DFT results

| Compound | Space group | System | Functional | Remark | Calculated VBM–CBM gap [eV] |
|---|---|---|---|---|---|
| Sc₂IrAuC | P4/mmm | - | HSE06 | - | 0.00 |
| K₂Mg[B₆O₇(OH)₆]₂·4H₂O | P1̄ | - | HSE06 | - | 7.47 |
| CaTiC | P3̄m1 | - | r²SCAN | - | 0.00 |
| InGaSiF6 | P3m1 | - | r²SCAN | - | 4.55 |
| RbPd₂H | Fd3̄m | - | HSE06 | - | 1.21 |
| ordered CuIn₀.₅Al₀.₅STe₀.₅Se₀.₅ | P1 | 3/3 superlattice | CAM-B3LYP | - | 4.38 |
| NiGeO₃ | R3̄ | - | HSEsol | - | 4.82 |
| AuScSnSe₃ | Pnma | - | HSE06 | - | 0.28 |
| Mg₂LiAlTe₄ | I4̄2m | - | rSCAN | - | 2.96 |
| Ca2RhSbO6 | P21/c | - | HSE06 | - | 2.54 |
| Ti₄Ru | R3̄m | - | r²SCAN | - | 0.00 |
| Mg₃Mn₃Se₄Te₂ | P3m1 | - | HSE06 | not the ground state | 1.44 |